First-principles data

| Crystal | Symmetry | Method | Remark | Result | observed |
|---|---|---|---|---|---|
| cubic SrF2 | Fm-3m | r2SCAN | - | maximum Gamma-point phonon wavenumber with the LO-TO correction 386 cm⁻¹; ω_LO(q → 0) 386 cm⁻¹ | zone-centre LO phonon = 374 cm⁻¹ (infrared absorption) |
| TbPO4 | I41/amd | PBE+D3 | - | maximum Gamma-point phonon wavenumber with the LO-TO correction 1149 cm⁻¹ | - |
| tetragonal Na3SbS4 | P-421c | HSE06+D3 | - | maximum Gamma-point phonon wavenumber with the LO-TO correction 422 cm⁻¹ | - |
| TbMnO3 | Pnma | r²SCAN+U | with HSE06's ε∞ | maximum Gamma-point phonon wavenumber with the LO-TO correction 703 cm⁻¹ | - |
| C | Fd-3m | HSE06+D3 | - | maximum Gamma-point phonon wavenumber with the LO-TO correction 1386 cm⁻¹ | zone-centre LO phonon = 1331 cm⁻¹ (diamond, Raman) |